{"formula": "Cd₃Pt", "sg": "I4/mmm, No. 139", "xc": "OFR2", "conventional cell volume (8 atoms) [Å³]": 145.2}
{"formula": "GaYN₂", "sg": "P4/mmm, No. 123", "xc": "DFT-PBEsol", "conventional cell volume [Å³]": 50.37, "number of formula units Z": 1, "volume per atom [Å³]": 12.59}
{"formula": "Li₇O₃F", "sg": "P-3m1, No. 164", "xc": "DFT-r2SCAN", "conventional cell volume [Å³]": 181.7, "number of atoms in the cell": 22}
{"formula": "HgCuLiS₂", "sg": "P3m1, No. 156", "xc": "DFT-r2SCAN", "conventional cell volume (5 atoms) [Å³]": 91.25, "volume per atom [Å³]": 18.25}
{"formula": "Nb₅HfC₃N₃", "sg": "P3m1, No. 156", "xc": "DFT-r2SCAN", "conventional cell volume [Å³]": 133.5, "number of formula units Z": 1}
{"formula": "SbTiO₃", "sg": "R3m, No. 160", "xc": "DFT-PBEsol", "conventional cell volume (hexagonal axes) [Å³]": 193.4, "number of atoms in the cell": 15, "volume per atom [Å³]": 12.89}
{"formula": "Zn₂Ag₂Cd₃P₄", "sg": "P-3m1, No. 164", "xc": "DFT-PBEsol", "conventional cell volume [Å³]": 205.2, "number of atoms in the cell": 11}
{"formula": "Al₄Ga₃As₇", "sg": "I-4m2, No. 119", "xc": "LC-ωPBE", "conventional cell volume [Å³]": 614.0, "number of atoms in the cell": 28, "volume per atom [Å³]": 21.93}
{"formula": "TiCo6Si6", "sg": "P6/mmm", "xc": "DFT-PBEsol", "conventional cell volume (Z = 1) [Å³]": 147.9}
{"formula": "ZrSrSb", "sg": "I4/mmm, No. 139", "xc": "MACE-MPA-0 (machine-learned potential)", "conventional cell volume [Å³]": 353.2, "number of formula units Z": 4}
{"formula": "PbSbO₂Br", "sg": "P2₁/m, No. 11", "xc": "AM05", "conventional cell volume (Z = 2) [Å³]": 224.3, "volume per atom [Å³]": 22.43}
{"formula": "ZrLa₂S₅", "sg": "Pnma, No. 62", "xc": "DFT-r2SCAN", "conventional cell volume [Å³]": 712.0, "number of atoms in the cell": 32, "volume per atom [Å³]": 22.25}
{"formula": "Ga₂CuLiSeS₃", "sg": "Cm, No. 8", "xc": "DFT-r2SCAN", "conventional cell volume [Å³]": 316.8, "number of atoms in the cell": 16, "volume per atom [Å³]": 19.80}
{"formula": "Mg2Zr2Hg", "sg": "I4/mmm", "xc": "rev-vdW-DF2", "conventional cell volume (10 atoms) [Å³]": 216.4}
{"formula": "LiMg4Pd4GeSb3", "sg": "R3m", "xc": "r2SCAN+rVV10", "conventional cell volume (hexagonal axes) [Å³]": 735.5, "number of atoms in the cell": 39}
{"formula": "MgAgAs-type PtTiGe", "xc": "DFT-r2SCAN", "conventional cell volume [Å³]": 210.3, "number of atoms in the cell": 12, "volume per atom [Å³]": 17.53}
{"formula": "hafnium nitride bromide", "sg": "Pmmn, No. 59", "xc": "optB88-vdW", "conventional cell volume [Å³]": 127.5, "number of atoms in the cell": 6}
{"formula": "AcNa₃Sb₂Se₆", "sg": "C2/m, No. 12", "xc": "r2SCAN+rVV10", "conventional cell volume (Z = 2) [Å³]": 646.8}
{"formula": "face-centered cubic gold", "xc": "DFT-r2SCAN", "conventional cell volume (4 atoms) [Å³]": 70.26, "volume per atom [Å³]": 17.57}
{"formula": "Cu4Ge2SeS5", "sg": "P1", "xc": "SevenNet-0+D3(BJ) (machine-learned potential)", "conventional cell volume [Å³]": 221.9, "number of formula units Z": 1}
{"formula": "Y6Se3S2", "sg": "R-3m", "xc": "DFT-r2SCAN", "conventional cell volume (hexagonal axes, Z = 3) [Å³]": 796.9, "volume per atom [Å³]": 24.15}
{"formula": "eta-Ti₃N₂", "xc": "rev-vdW-DF2", "conventional cell volume (hexagonal axes, Z = 3) [Å³]": 166.3}
{"formula": "Sr2MgRhO6", "sg": "I4/m", "xc": "DFT-PBEsol", "remark": "not the ground state; doubtful", "conventional cell volume (20 atoms) [Å³]": 239.5}
{"formula": "SnCu₂Gd₂", "sg": "Cmmm, No. 65", "xc": "DFT-r2SCAN", "conventional cell volume [Å³]": 215.9, "number of atoms in the cell": 10}
{"formula": "GaFeMo", "sg": "I4mm, No. 107", "xc": "HSEsol", "remark": "doubtful", "conventional cell volume [Å³]": 75.23, "number of atoms in the cell": 6}
{"formula": "NiAlMo₈W₂", "sg": "P-1, No. 2", "xc": "DFT-HSE06", "conventional cell volume (12 atoms) [Å³]": 180.9}
{"formula": "BC8 elemental silicon", "xc": "DFT-r2SCAN", "conventional cell volume (16 atoms) [Å³]": 293.2}
{"formula": "K2Li2TiS4", "sg": "Ibam", "xc": "HSEsol", "conventional cell volume (36 atoms) [Å³]": 808.6, "volume per atom [Å³]": 22.46}
{"formula": "Al₆Ga₁₂Zn", "sg": "R-3, No. 148", "xc": "DFT-r2SCAN", "conventional cell volume (hexagonal axes) [Å³]": 1054, "number of formula units Z": 3}
{"formula": "copper aluminium ditelluride", "sg": "I-42d, No. 122", "xc": "CHGNet 0.3.0 (machine-learned potential)", "conventional cell volume [Å³]": 447.3, "number of formula units Z": 4}
{"formula": "La2MnHfW6O24", "sg": "P1", "xc": "DFT-r2SCAN", "conventional cell volume [Å³]": 468.5, "number of atoms in the cell": 34}
{"formula": "WMoO6", "sg": "Pmm2", "xc": "DFT-PBEsol", "conventional cell volume [Å³]": 111.0, "number of formula units Z": 1, "volume per atom [Å³]": 13.87}